Calculated properties

α-aluminum oxide, substitutional F impurity at the O site neighboring a substitutional La impurity at the Al site (FO–LaAl)
functional: HSE06
remark: some electrons of F_O–La_Al(-2) may be the host's own
net spin moment (charge -2): 1 μB

indium(III) phosphide, substitutional C impurity at the P site neighboring a P-on-In antisite (CP–PIn)
functional: HSE06
net spin moment (charge +1): 0 μB
net spin moment (charge 0): 1 μB
net spin moment (charge -1): 0 μB

baddeleyite-type hafnia, substitutional Ba impurity at the Hf site neighboring a substitutional W impurity at the Hf site (BaHf–WHf)
functional: HSE06
remark: the host may rearrange around Ba_Hf–W_Hf(+3); another spin is within 0.1 eV
net spin moment (charge +3): 3 μB

aluminum nitride, substitutional Hf impurity at the Al site neighboring a N-site vacancy (HfAl–VN)
functional: HSE06
net spin moment (charge +3): 1 μB
net spin moment (charge +2): 0 μB
net spin moment (charge +1): 1 μB
net spin moment (charge 0): 2 μB
net spin moment (charge -1): 1 μB
net spin moment (charge -2): 0 μB